BaAg₂SiS₄ (I-42m); r²SCAN+rVV10; cell volume (Z = 2): 361.9 Å³; volume per atom: 22.62 Å³
Fe₂O₃ (R-3c); PET-OMat-S (machine-learned potential); conventional cell volume (hexagonal axes): 318.8 Å³; number of formula units Z: 6
Ba2Pt6GeB (R-3m); DFT (r2SCAN); unit cell volume (hexagonal axes, Z = 3): 581.7 Å³; volume per atom: 19.39 Å³
TiVN₂ (P4/mmm); DFT (LDA); cell volume V (Z = 1): 34.70 Å³
Pb₆CdTe₇ (I4/mmm); GFN1-xTB (tight binding); volume of the unit cell (28 atoms): 842.5 Å³
cotunnite-type SnCl₂ (Pnma); MACE-MPA-0 (a learned potential that was trained on PBE), at its own relaxed structure and not DFT's; volume of the unit cell (12 atoms): 370.2 Å³
TiPS₃ (C2/m); DFT (LDA); volume of the unit cell (20 atoms): 356.8 Å³
Ga₂AlAsSb₂ (Imm2); PET-OMat-S (machine-learned potential); conventional cell volume (Z = 2): 333.3 Å³
Ti2WCN2 (P3m1); PET-OMAD-S (machine-learned potential); unit cell volume: 58.06 Å³; number of formula units Z: 1
La₄P₂S₃ (P-6m2); MACE-MPA-0 (machine-learned potential); unit cell volume: 260.4 Å³; number of formula units Z: 1; volume per atom: 28.93 Å³
NaLi₄ReO₆ (C2); DFT (r2SCAN); unit cell volume (Z = 2): 224.4 Å³; volume per atom: 9.350 Å³
MoCoNi₂ (Cmcm); DFT-PBEsol; cell volume: 181.1 Å³; number of atoms in the cell: 16
NaKSeS (P3m1); DFT-PBEsol; unit-cell volume: 110.5 Å³; number of formula units Z: 1
2H-WSSe; GFN1-xTB (tight binding); unit-cell volume (Z = 2): 106.6 Å³
Ti₄ZnInO₂ (P-6m2); DFT (r2SCAN); cell volume (Z = 1): 108.6 Å³
Co2RhGa3 (P4/mmm); DFT (r2SCAN); unit cell volume: 73.80 Å³; number of formula units Z: 1
Rb₂WO₂F₄ (C2/m); r²SCAN+D3(BJ); cell volume V (18 atoms): 294.1 Å³
CaMgSnO4 (P21/c); DFT (r2SCAN); unit cell volume (56 atoms): 640.6 Å³
Ta3NbW4 (P4/mmm); LAK; volume of the unit cell: 139.3 Å³; number of formula units Z: 1
wurtzite InSb; DFT-PBE; unit cell volume: 146.1 Å³; number of atoms in the cell: 4
CdGa₄As₄S (R3m); HSE06+D3; unit cell volume (hexagonal axes): 674.7 Å³; number of formula units Z: 3; volume per atom: 22.49 Å³
BaLaZr3Ru2SnSe (P4/nmm); DFT (r2SCAN); cell volume: 461.0 Å³; number of formula units Z: 2
Pt₃Cu (I4/mmm); r²SCAN+rVV10; cell volume: 114.3 Å³; number of atoms in the cell: 8
LiCaRhF6 (P-31c); DFT (r2SCAN); unit cell volume (18 atoms): 226.4 Å³
BaHfSe₃ (P6₃/mmc); PET-OMat-S (machine-learned potential); unit cell volume (Z = 2): 289.0 Å³
Fe₃Ni₅Pt₈ (Amm2); PET-OMat-S (machine-learned potential); conventional cell volume (Z = 2): 422.0 Å³; volume per atom: 13.19 Å³
Hf₃Zr₃N₆SO₂ (Cm); DFT-PBEsol; unit cell volume (Z = 2): 373.7 Å³; volume per atom: 12.46 Å³
CrTa₄NbC₆ (P2/m); r²SCAN+rVV10; cell volume: 130.0 Å³; number of formula units Z: 1; volume per atom: 10.83 Å³
NbP (P6₃/mmc); DFT (LDA); unit cell volume: 61.33 Å³; number of formula units Z: 2
CS2 (Cmce); rev-vdW-DF2; conventional cell volume (12 atoms): 305.8 Å³; volume per atom: 25.48 Å³
Sc3BSn (Pm-3m); DFT (LDA); unit-cell volume: 94.22 Å³; number of atoms in the cell: 5
Ba₂H₃Br (P-3m1); DFT-PBEsol; unit cell volume (Z = 1): 125.3 Å³; volume per atom: 20.88 Å³